Calculated properties

At the GGA-PBEsol level, hexagonal TiAg3 (space group P63/mmc, #194) (biaxially strained by -2% in the (0001) plane) shows a volume of 16.2 Å³ per atom.

At the r²SCAN level, LaCu2F6 (space group C2/m) shows a mean phonon frequency (La) of 131 cm-1, a mean phonon frequency (Cu) of 154 cm-1 and a mean phonon frequency (F) of 238 cm-1.

At the r²SCAN level, hexagonal LuNi5 (space group P6/mmm, #191) shows a calculated band gap of 0.00 eV.

At the r2SCAN+rVV10 level, α-W(110) covered by cubic Laves phase HfMo2(110) shows a work of separation of 5.42 J/m², a shortest distance across of 2.67 Å and a contact potential of -1.12 eV.